Calculated properties

Compound  Space group  System  Functional  Result
FePtPd3Cu3  Pmm2  -  PBEsol  volume 13.2 Å³/atom
HfSrSi₃O₉  P6̄c2  electrons  HSE06 + SOC  Seebeck coefficient at 300 K (doping 1e+18 per cm³) -406 μV/K; Seebeck coefficient at 300 K (doping 1e+19 per cm³) -214 μV/K; Seebeck coefficient at 300 K (doping 1e+20 per cm³) -67 μV/K
Al$_{2}$CoHf  Cmcm  -  r²SCAN  mean Bader basin volume (Hf) 15.0 Å³; mean Bader basin volume (Co) 25.4 Å³; mean Bader basin volume (Al) 10.3 Å³
SnCdPb$_{2}$Te$_{4}$  Imma  Imma ordering, 46% unlike pairs  PET-OMat-S (machine-learned potential)  energy relative to the Cmmm order -11.53 meV/atom